DFT results

Calculations on HfTi2C2 in R-3m with DFT (PBEsol) (remark: without LO-TO splitting) yield a highest optical phonon frequency at Γ of 613 cm^-1.

With r2SCAN+rVV10, we obtain for PdPt2Te6 in P-31m a bulk modulus B0 of 58 GPa.

Calculations on ordered Mg0.4Hg0.6Se0.6Te0.4 in R3m (+1.5% biaxial strain in the (0001) plane) with DFT (PBEsol) yield a V/N of 30.6 Å³/atom.

Calculations on La2Ir5AlB2 in P4/mbm with DFT (r2SCAN) yield an electronic DOS at the Fermi energy of 0.25 per eV per atom.

Calculations on a vacancy on the arsenic sublattice in MgSiAsP in Cc with DD-RSH-CAM yield a (3+/2+) charge transition level above the VBM of 0.34 eV, a (3+/2+) charge transition level below the CBM of 1.67 eV, a (2+/1+) charge transition level above the VBM of 0.43 eV, a (2+/1+) charge transition level below the CBM of 1.58 eV, a (1+/0) charge transition level above the VBM of 1.01 eV and a (1+/0) charge transition level below the CBM of 1.00 eV.

With SevenNet-0 (machine-learned potential), we obtain for MgY2SiN4 in I-42m an enthalpy of formation of -1.22 eV/atom.

Calculations on cubic LaCuO3 with hybrid DFT (HSE06) yield a magnetization M of 0.00 μB per atom.

With DFT (r2SCAN), we obtain for the (010) surface of lithium azide (LiN3) in C2/m (9.9 Å film) an E_surf of 0.25 J/m².

With DFT (PBEsol), we obtain for ordered Ba0.25Ca0.75O in Cmmm a lowest zone-center optical phonon frequency (negative if imaginary) of 82.54 cm^-1.

With DFT (r2SCAN), we obtain for Ca2ZrTiAs4 in P2/m an electronic DOS at the Fermi energy of 0.17 per eV per atom.

Calculations on PdCuAuIn in Pmmm (at 4.5 GPa) with DFT (PBEsol) yield a V/N of 15.3 Å³/atom.

With DFT (r2SCAN), we obtain for ordered Zn0.8Cd0.2S0.4Te0.6 in Cm a harmonic mean of the directional hole effective masses of 0.370 m_0, a highest phonon frequency at q = 0 for the cell used in the calculation of 302.6 cm^-1 and a mixing enthalpy with respect to Imm2 Cd5S2Te3 and Imm2 Zn5S2Te3 of -3.237 meV per atom.

Calculations on MgTi2O4 in Imma with r2SCAN+U yield an rms displacement u_rms of O along [100] at T = 298 K of 0.080 Å, a √⟨u_b²⟩ of O at 298 K of 0.079 Å and a u_rms of O along c at 298 K of 0.070 Å.

With hybrid DFT (HSE06), we obtain for Cd5OS4 in I-4m2 a calculated smallest direct gap of 1.72 eV, a calculated electronic band gap Eg with SOC included of 1.70 eV, a mass density of 5.04 g cm⁻³ and an energy above the lowest-energy combination of other phases of 40 meV per atom.

With r2SCAN+rVV10, we obtain for FeSnAs in Pmn21 a V/N of 18.7 Å³/atom.

With r2SCAN shifted to the HSE06 gap, we obtain for KNaSeO3 in P-3m1 a RI at 589 nm (polarization ⊥ c) of 1.75 and a refractive index at 589 nm for light polarized along c of 1.62.